DFT results

According to r2SCAN, cubic Zr₂Rh₆H (Fm-3m, cubic) has a unit cell volume (36 atoms) of 492.5 Å³.
According to PET-OMAD-S (machine-learned potential), cubic rubidium hexachloroplumbate (Rb₂PbCl₆) (Fm-3m, cubic) has a unit cell volume (Z = 4) of 1063 Å³.
According to revPBE, B2 CoAl (Pm-3m) has a unit cell volume of 23.71 Å³ and a number of atoms in the cell of 2.
According to SCAN, diamond cubic silicon has a unit cell volume (8 atoms) of 160.0 Å³.
At the PBEsol level, monoclinic titanium diselenide (TiSe₂) (P2₁/c, monoclinic) shows a unit cell volume (Z = 4) of 241.8 Å³ and a volume per atom of 20.15 Å³.
According to r2SCAN, triclinic Li₄Hf₂O₅ (P1, triclinic) has a unit cell volume (11 atoms) of 121.4 Å³.
At the PET-OMAD-S (machine-learned potential) level, monoclinic SrMoWS₆ (C2/m, monoclinic) shows a unit cell volume of 826.6 Å³, a number of formula units Z of 4 and a volume per atom of 22.96 Å³.
According to r2SCAN, Pd5AgP (P4/mmm) has a unit cell volume (7 atoms) of 106.9 Å³.
According to r2SCAN+D3(BJ)-ATM, rhombohedral CuVN₂ (R-3m, rhombohedral) has a unit cell volume (hexagonal axes) of 108.3 Å³ and a number of atoms in the cell of 12.
At the AM05 level, cubic Pt₃Au (Pm-3m, cubic) shows a unit cell volume of 61.89 Å³ and a number of formula units Z of 1.
At the HSE06 level, cubic Cs₂LiAlCl₆ (Fm-3m, cubic) shows a unit cell volume of 1044 Å³ and a number of atoms in the cell of 40.
According to PBEsol, hexagonal InGaO₃ has a unit cell volume (Z = 2) of 115.8 Å³.
According to MACE-MPA-0 (machine-learned potential), rhombohedral Hf₈B₃NO₄ (R-3m, rhombohedral) has a unit cell volume (hexagonal axes, 48 atoms) of 609.5 Å³.
At the rVV10 level, trigonal Ge₂SbGaTe₅ (P3m1, trigonal) shows a unit cell volume of 269.7 Å³ and a number of atoms in the cell of 9.
At the MACE-MPA-0 (machine-learned potential) level, tetragonal HfCoNiSi₂ (I-4m2, tetragonal) shows a unit cell volume (Z = 2) of 135.6 Å³ and a volume per atom of 13.56 Å³.
According to PBEsol, FeTeO4 (Cmmm) (remark: not the ground state) has a unit cell volume of 137.4 Å³, a number of atoms in the cell of 12 and a volume per atom of 11.45 Å³.